Simulation summary

Zr$_{2}$TaNbGe$_{2}$ (space group #71) by DFT-r2SCAN => formation energy -0.75 eV per atom
TlPb2BiSe4 (space group R-3m) by HSE06+D3 => formation energy -0.52 eV per atom